Simulation summary

| Compound | Space group | System | Theory | Remark | Result |
|---|---|---|---|---|---|
| N12 O1 P6 Zn4 | I-43m | substitutional Li on the Zn site | DD-RSH-CAM | - | ε(0/-) − Ev 1.21 eV; Ec − ε(0/-) 4.48 eV |
| N1 O3 P1 Sr2 | Pnma | substitutional C on the O site, 8d site (0.23, 0.53, 0.33) | r²SCAN with HSE06 band edges | - | ε(2+/+) − Ev 0.96 eV; Ec − ε(2+/+) 4.29 eV; ε(+/0) − Ev 1.96 eV; Ec − ε(+/0) 3.29 eV; ε(0/-) − Ev 2.07 eV; Ec − ε(0/-) 3.18 eV |
| Bi1 O4 Y1 | P2/c | Bi self-interstitial | r²SCAN with HSE06 band edges | further charges may be stable | ε(5+/3+) − Ev 1.32 eV; Ec − ε(5+/3+) 0.84 eV; ε(3+/+) − Ev 1.93 eV; Ec − ε(3+/+) 0.23 eV |
| Ca3Al2Si3O12 garnet | - | Al on the Si site | DD-RSH-CAM | further charges may be stable | ε(0/-) − Ev 2.57 eV; Ec − ε(0/-) 6.61 eV |
| K1 Nb1 S2 | P63/mmc | Nb-site vacancy | r²SCAN with HSE06 band edges | further charges may be stable | ε(0/-) − Ev 0.23 eV; Ec − ε(0/-) 1.05 eV; ε(-/2-) − Ev 0.91 eV; Ec − ε(-/2-) 0.37 eV |
| La2 O9 Si1 Ti2 | C2/m | Si-site vacancy | r²SCAN with HSE06 band edges | - | ε(3+/2+) − Ev 0.94 eV; Ec − ε(3+/2+) 3.31 eV; ε(2+/+) − Ev 1.38 eV; Ec − ε(2+/+) 2.88 eV |
| Nb6 O29 Sr14 | P1 | Sr-site vacancy, position 1a, x/a = 0.62, y/b = 0.88, z/c = 0.24 | HSE06 | The perfect crystal gains by a distortion that a defect or a carrier set off in another calculation, so it is probably unstable at 0 K, and these numbers are for the undistorted form | ε(2+/+) − Ev 0.34 eV; Ec − ε(2+/+) 4.48 eV; ε(+/0) − Ev 0.65 eV; Ec − ε(+/0) 4.16 eV; ε(0/2-) − Ev 1.32 eV; Ec − ε(0/2-) 3.49 eV |
| Ca2MgAs2 | Cmc21 | Ca vacancy, site 4a at 0 0.03 0 | HSE06 | further charges may be stable | ε(2+/2-) − Ev 0.22 eV; Ec − ε(2+/2-) 1.68 eV |